## Sr6YSc(BO3)6 (space group R-3), evaluated at temperature T = 600 K
r2SCAN meta-GGA results
lattice thermal conductivity (a): 1.1 W/(m K)
lattice thermal conductivity (b): 1.1 W/(m K)
lattice thermal conductivity (c): 1.2 W/(m K)

## Ba4SiP4 (space group P-43n), at 600 K
r2SCAN+rVV10 results
lattice thermal conductivity: 1.3 W/(m K)
isotopically pure lattice thermal conductivity: 1.3 W/(m K)
lattice thermal conductivity in 100 nm grains: 0.89 W/(m K)
lattice thermal diffusivity: 0.95 mm²/s
isochoric heat capacity: 1.33 MJ/(m³ K)
heat capacity weighted anharmonic linewidth percent of frequency: 5.6

## Cu3TaTe3S (space group R3m), evaluated at temperature T = 300 K
r2SCAN+rVV10 results
lattice thermal conductivity: 5.2 W/(m K)
isotopically pure lattice thermal conductivity: 5.3 W/(m K)
lattice thermal conductivity in 100 nm grains: 2.7 W/(m K)
lattice thermal diffusivity: 3.2 mm²/s
isochoric heat capacity: 1.61 MJ/(m³ K)
heat capacity weighted anharmonic linewidth percent of frequency: 1.5

## Mg5SeS4 (space group I4/mmm), at 600 K
r2SCAN meta-GGA results
lattice thermal conductivity: 3.7 W/(m K)
isotopically pure lattice thermal conductivity: 3.7 W/(m K)
lattice thermal conductivity in 100 nm grains: 2.6 W/(m K)
lattice thermal diffusivity: 1.6 mm²/s
isochoric heat capacity: 2.22 MJ/(m³ K)
heat capacity weighted anharmonic linewidth percent of frequency: 5.9

## Zn2GeSiN4 (space group I-42m), evaluated at temperature T = 600 K
r2SCAN meta-GGA results
lattice thermal conductivity (a): 26 W/(m K)
lattice thermal conductivity (b): 26 W/(m K)
lattice thermal conductivity (c): 24 W/(m K)

## ternesite (calcium sulfosilicate), evaluated at temperature T = 300 K
r2SCAN meta-GGA results
lattice thermal conductivity: 1.2 W/(m K)
isotopically pure lattice thermal conductivity: 1.2 W/(m K)
lattice thermal conductivity in 100 nm grains: 1.2 W/(m K)
lattice thermal diffusivity: 0.56 mm²/s
isochoric heat capacity: 2.18 MJ/(m³ K)

## Sr2CaF6 (space group Immm), at 600 K
r2SCAN meta-GGA results
lattice thermal conductivity: 2.7 W/(m K)
isotopically pure lattice thermal conductivity: 2.7 W/(m K)
lattice thermal conductivity in 100 nm grains: 2.3 W/(m K)
lattice thermal diffusivity: 1.0 mm²/s
isochoric heat capacity: 2.64 MJ/(m³ K)
heat capacity weighted anharmonic linewidth percent of frequency: 7.1

## HfZr2Pt4Sb4 (space group I-42m), evaluated at temperature T = 600 K
r2SCAN meta-GGA results
lattice thermal conductivity: 4.0 W/(m K)
isotopically pure lattice thermal conductivity: 4.0 W/(m K)
lattice thermal conductivity in 100 nm grains: 2.5 W/(m K)
lattice thermal diffusivity: 2.2 mm²/s
isochoric heat capacity: 1.77 MJ/(m³ K)
heat capacity weighted anharmonic linewidth percent of frequency: 1.1

## Ba2CaTeO6 (space group Fm-3m), evaluated at temperature T = 600 K
r2SCAN meta-GGA results
lattice thermal conductivity: 1.5 W/(m K)
isotopically pure lattice thermal conductivity: 1.5 W/(m K)
lattice thermal conductivity in 100 nm grains: 1.4 W/(m K)
lattice thermal diffusivity: 0.58 mm²/s
isochoric heat capacity: 2.61 MJ/(m³ K)
heat capacity weighted anharmonic linewidth percent of frequency: 7.3

## Co3(C2O4)(SeO3)2 (space group C2/m), at 600 K
r2SCAN+U results
lattice thermal conductivity: 2.1 W/(m K)
isotopically pure lattice thermal conductivity: 2.1 W/(m K)
lattice thermal conductivity in 100 nm grains: 1.8 W/(m K)
lattice thermal diffusivity: 0.70 mm²/s
isochoric heat capacity: 2.95 MJ/(m³ K)
heat capacity weighted anharmonic linewidth percent of frequency: 7.7

## HP-potassium triborate, evaluated at temperature T = 300 K
r2SCAN meta-GGA results
lattice thermal conductivity: 2.9 W/(m K)
isotopically pure lattice thermal conductivity: 2.9 W/(m K)
lattice thermal conductivity in 100 nm grains: 2.6 W/(m K)
lattice thermal diffusivity: 1.3 mm²/s
isochoric heat capacity: 2.15 MJ/(m³ K)
heat capacity weighted anharmonic linewidth percent of frequency: 2.5

## MgSb2S4 (space group C2/m), evaluated at temperature T = 600 K
r2SCAN+rVV10 results
lattice thermal conductivity: 1.6 W/(m K)
isotopically pure lattice thermal conductivity: 1.6 W/(m K)
lattice thermal conductivity in 100 nm grains: 1.4 W/(m K)
lattice thermal diffusivity: 1.0 mm²/s
isochoric heat capacity: 1.57 MJ/(m³ K)
heat capacity weighted anharmonic linewidth percent of frequency: 5.8

## potassium neodymium tungstate (space group C2/m), evaluated at temperature T = 300 K
r2SCAN meta-GGA results
lattice thermal conductivity: 2.7 W/(m K)
isotopically pure lattice thermal conductivity: 2.7 W/(m K)
lattice thermal conductivity in 100 nm grains: 2.0 W/(m K)
lattice thermal diffusivity: 1.2 mm²/s
isochoric heat capacity: 2.26 MJ/(m³ K)
heat capacity weighted anharmonic linewidth percent of frequency: 2.3

## Al2Si2O7 (space group C2/c), at 600 K
r2SCAN meta-GGA results
lattice thermal conductivity (a): 9.4 W/(m K)
lattice thermal conductivity (b): 8.9 W/(m K)
lattice thermal conductivity (c): 10 W/(m K)

## defect chalcopyrite manganese gallium selenide, evaluated at temperature T = 600 K
r2SCAN meta-GGA results
lattice thermal conductivity (a): 2.7 W/(m K)
lattice thermal conductivity (b): 2.7 W/(m K)
lattice thermal conductivity (c): 3.7 W/(m K)

## NdBr3 (space group Cmcm), at 600 K
r2SCAN+rVV10 results
lattice thermal conductivity: 1.0 W/(m K)
isotopically pure lattice thermal conductivity: 1.1 W/(m K)
lattice thermal conductivity in 100 nm grains: 0.91 W/(m K)
lattice thermal diffusivity: 0.76 mm²/s
isochoric heat capacity: 1.38 MJ/(m³ K)
heat capacity weighted anharmonic linewidth percent of frequency: 5.1

## ScMo2O7F (space group P2/c), evaluated at temperature T = 300 K
r2SCAN meta-GGA results
lattice thermal conductivity (a): 5.7 W/(m K)
lattice thermal conductivity (b): 4.2 W/(m K)
lattice thermal conductivity (c): 5.4 W/(m K)

## Sr2Ta2O7 (space group C2/m), at 300 K
r2SCAN meta-GGA results
lattice thermal conductivity (a): 3.6 W/(m K)
lattice thermal conductivity (b): 3.1 W/(m K)
lattice thermal conductivity (c): 3.6 W/(m K)

## wurtzite cadmium oxide, evaluated at temperature T = 300 K
r2SCAN meta-GGA results
lattice thermal conductivity: 15 W/(m K)
isotopically pure lattice thermal conductivity: 15 W/(m K)
lattice thermal conductivity in 100 nm grains: 9.9 W/(m K)
lattice thermal diffusivity: 6.7 mm²/s
isochoric heat capacity: 2.18 MJ/(m³ K)
heat capacity weighted anharmonic linewidth percent of frequency: 1.4

## Gd4Si3S12 (space group R3c), evaluated at temperature T = 600 K
r2SCAN meta-GGA results
lattice thermal conductivity (a): 0.38 W/(m K)
lattice thermal conductivity (b): 0.38 W/(m K)
lattice thermal conductivity (c): 0.54 W/(m K)

## Sr2Mn3O8 (space group C2/m), evaluated at temperature T = 300 K
r2SCAN+U results
lattice thermal conductivity (a): 10 W/(m K)
lattice thermal conductivity (b): 11 W/(m K)
lattice thermal conductivity (c): 14 W/(m K)

## Ti2Pd2GaBi (space group I-42d), evaluated at temperature T = 300 K
r2SCAN meta-GGA results
lattice thermal conductivity (a): 8.2 W/(m K)
lattice thermal conductivity (b): 8.2 W/(m K)
lattice thermal conductivity (c): 8.0 W/(m K)

## MgCd2ZnSe4 (space group I-4), evaluated at temperature T = 300 K
r2SCAN+rVV10 results
lattice thermal conductivity: 5.1 W/(m K)
isotopically pure lattice thermal conductivity: 5.2 W/(m K)
lattice thermal conductivity in 100 nm grains: 2.4 W/(m K)
lattice thermal diffusivity: 3.4 mm²/s
isochoric heat capacity: 1.50 MJ/(m³ K)
heat capacity weighted anharmonic linewidth percent of frequency: 1.5

## Sr6HfO8 (space group Fm-3m), evaluated at temperature T = 600 K
r2SCAN meta-GGA results
lattice thermal conductivity: 2.5 W/(m K)
isotopically pure lattice thermal conductivity: 2.5 W/(m K)
lattice thermal conductivity in 100 nm grains: 1.9 W/(m K)
lattice thermal diffusivity: 1.1 mm²/s
isochoric heat capacity: 2.30 MJ/(m³ K)
heat capacity weighted anharmonic linewidth percent of frequency: 6.3

## strontium orthogermanate (space group Fddd), evaluated at temperature T = 600 K
r2SCAN meta-GGA results
lattice thermal conductivity: 2.6 W/(m K)
isotopically pure lattice thermal conductivity: 2.6 W/(m K)
lattice thermal conductivity in 100 nm grains: 2.2 W/(m K)
lattice thermal diffusivity: 1.1 mm²/s
isochoric heat capacity: 2.42 MJ/(m³ K)
heat capacity weighted anharmonic linewidth percent of frequency: 6.2

## Ho6WO12 (space group R-3), at 300 K
r2SCAN meta-GGA results
lattice thermal conductivity: 4.2 W/(m K)
isotopically pure lattice thermal conductivity: 4.2 W/(m K)
lattice thermal conductivity in 100 nm grains: 2.8 W/(m K)
lattice thermal diffusivity: 1.7 mm²/s
isochoric heat capacity: 2.48 MJ/(m³ K)
heat capacity weighted anharmonic linewidth percent of frequency: 2.4

## ScSbSe3 (space group P2_1/m), evaluated at temperature T = 300 K
r2SCAN+rVV10 results
lattice thermal conductivity: 4.0 W/(m K)
isotopically pure lattice thermal conductivity: 4.0 W/(m K)
lattice thermal conductivity in 100 nm grains: 2.3 W/(m K)
lattice thermal diffusivity: 2.6 mm²/s
isochoric heat capacity: 1.51 MJ/(m³ K)
heat capacity weighted anharmonic linewidth percent of frequency: 1.5

## La4Zr3O12 (space group P-1), evaluated at temperature T = 600 K
r2SCAN meta-GGA results
lattice thermal conductivity: 2.5 W/(m K)
isotopically pure lattice thermal conductivity: 2.5 W/(m K)
lattice thermal conductivity in 100 nm grains: 2.1 W/(m K)
lattice thermal diffusivity: 0.97 mm²/s
isochoric heat capacity: 2.61 MJ/(m³ K)
heat capacity weighted anharmonic linewidth percent of frequency: 5.7

## ZnRuTeO6 (space group P4_2nm), evaluated at temperature T = 300 K
r2SCAN meta-GGA results
lattice thermal conductivity (a): 16 W/(m K)
lattice thermal conductivity (b): 16 W/(m K)
lattice thermal conductivity (c): 19 W/(m K)

## Fe3B7O13Cl (space group R3c), at 600 K
r2SCAN+U results
lattice thermal conductivity (a): 5.0 W/(m K)
lattice thermal conductivity (b): 5.0 W/(m K)
lattice thermal conductivity (c): 5.7 W/(m K)

## SrSnTe2 (space group R-3m), evaluated at temperature T = 300 K
r2SCAN+rVV10 results
lattice thermal conductivity (a): 1.6 W/(m K)
lattice thermal conductivity (b): 1.6 W/(m K)
lattice thermal conductivity (c): 1.9 W/(m K)

## CaMg(TeO3)2 (space group C2/c), evaluated at temperature T = 300 K
r2SCAN meta-GGA results
lattice thermal conductivity (a): 1.6 W/(m K)
lattice thermal conductivity (b): 1.1 W/(m K)
lattice thermal conductivity (c): 1.5 W/(m K)